Q: What does r2SCAN+D3(BJ) give for Tl2O2ClI (space group Pmm2)?
A: The volume is 23.6 Å³/atom.

Task: estimate the DFT (PBEsol) result for cubic InZnCaBa (space group F-43m, no. 216).
Answer: lowest optical phonon at the zone centre (negative if imaginary) 63.38 cm⁻¹, electron-phonon coupling constant λ 0.921 and electrons' mean free path at 300 K 3.059 nm

Task: estimate the r2SCAN with HSE06 band edges result for an O-site vacancy (V(O)) in tetragonal Cu2CaO4 (space group I41/a, no. 88) (remark: further charges may be stable).
Answer: emission width at 300 K (electron capture at charge +2) 0.26 eV

Task: estimate the r2SCAN meta-GGA result for Mn2FeAs (space group F-43m).
Answer: net magnetic moment 0.00 μB/atom